Simulation summary

crystal	symmetry	theory	result
W2NiPt8	C2/m	r2SCAN	EFG Vzz (W) 3.90 ×10²¹ V/m²; W quadrupolar asymmetry parameter ηQ 0.01; EFG Vzz (Ni) 4.86 ×10²¹ V/m²; modulus of the nickel nuclear quadrupole coupling e²Qq/h 19.0 MHz; highest nuclear quadrupole resonance frequency of nickel 9.69 MHz
C18H46Cl2N2O2Si2	P-1	r2SCAN+rVV10	EFG Vzz (O) 16.4 ×10²¹ V/m²; O quadrupolar asymmetry parameter ηQ 0.42; modulus of the oxygen nuclear quadrupole coupling e²Qq/h 10.1 MHz; highest nuclear quadrupole resonance frequency of oxygen 2.95 MHz; EFG Vzz (Cl) 2.79 ×10²¹ V/m²; Cl quadrupolar asymmetry parameter ηQ 0.70
RbPaSe2S	P4/mmm	r2SCAN+rVV10	EFG Vzz (Rb) -0.35 ×10²¹ V/m²; Rb quadrupolar asymmetry parameter ηQ 0.00; modulus of the rubidium nuclear quadrupole coupling e²Qq/h 1.14 MHz; highest nuclear quadrupole resonance frequency of rubidium 0.569 MHz; EFG Vzz (Pa) -11.7 ×10²¹ V/m²; Pa quadrupolar asymmetry parameter ηQ 0.00
Zn5Ga2Al2	Imma	r2SCAN	EFG Vzz (Al) 1.10 ×10²¹ V/m²; Al quadrupolar asymmetry parameter ηQ 0.39; modulus of the aluminum nuclear quadrupole coupling e²Qq/h 3.91 MHz; highest nuclear quadrupole resonance frequency of aluminum 1.14 MHz
La4ZnIn3	P4/mmm	r2SCAN	EFG Vzz (Zn) 2.39 ×10²¹ V/m²; Zn quadrupolar asymmetry parameter ηQ 0.00; modulus of the zinc nuclear quadrupole coupling e²Qq/h 7.06 MHz; highest nuclear quadrupole resonance frequency of zinc 2.12 MHz
BeB2C2	Pmmn	r2SCAN	EFG Vzz (Be) -0.125 ×10²¹ V/m²; Be quadrupolar asymmetry parameter ηQ 0.07; modulus of the beryllium nuclear quadrupole coupling e²Qq/h 0.160 MHz; highest nuclear quadrupole resonance frequency of beryllium 0.080 MHz
NaAlF4	P21/c	r2SCAN	EFG Vzz (Na) 1.93 ×10²¹ V/m²; Na quadrupolar asymmetry parameter ηQ 0.65; modulus of the sodium nuclear quadrupole coupling e²Qq/h 4.84 MHz; highest nuclear quadrupole resonance frequency of sodium 2.59 MHz; EFG Vzz (Al) -3.10 ×10²¹ V/m²; Al quadrupolar asymmetry parameter ηQ 0.11
Ag2ZnFeF7	Imma	r2SCAN+U	EFG Vzz (Zn) -3.33 ×10²¹ V/m²; Zn quadrupolar asymmetry parameter ηQ 0.49; modulus of the zinc nuclear quadrupole coupling e²Qq/h 9.82 MHz; highest nuclear quadrupole resonance frequency of zinc 2.83 MHz; EFG Vzz (Fe) 3.72 ×10²¹ V/m²; Fe quadrupolar asymmetry parameter ηQ 0.11
ZnMoF5	C2/c	r2SCAN+U	EFG Vzz (Zn) -6.63 ×10²¹ V/m²; Zn quadrupolar asymmetry parameter ηQ 0.11; modulus of the zinc nuclear quadrupole coupling e²Qq/h 19.5 MHz; highest nuclear quadrupole resonance frequency of zinc 5.85 MHz; EFG Vzz (Mo) 6.26 ×10²¹ V/m²; Mo quadrupolar asymmetry parameter ηQ 0.33
HfRhPdAu	Pmmm	r2SCAN	EFG Vzz (Pd) -7.35 ×10²¹ V/m²; Pd quadrupolar asymmetry parameter ηQ 0.48; modulus of the palladium nuclear quadrupole coupling e²Qq/h 117 MHz; highest nuclear quadrupole resonance frequency of palladium 33.8 MHz
ordered SnTe0.5Se0.5	Pmc21	r2SCAN+rVV10	EFG Vzz (Te) -9.60 ×10²¹ V/m²; Te quadrupolar asymmetry parameter ηQ 0.68; EFG Vzz (Se) -9.22 ×10²¹ V/m²; Se quadrupolar asymmetry parameter ηQ 0.22
CaC12	P6/mmm	r2SCAN+rVV10	EFG Vzz (Ca) -3.65 ×10²¹ V/m²; Ca quadrupolar asymmetry parameter ηQ 0.00; modulus of the calcium nuclear quadrupole coupling e²Qq/h 3.60 MHz; highest nuclear quadrupole resonance frequency of calcium 0.771 MHz; EFG Vzz (C) 1.53 ×10²¹ V/m²; C quadrupolar asymmetry parameter ηQ 0.01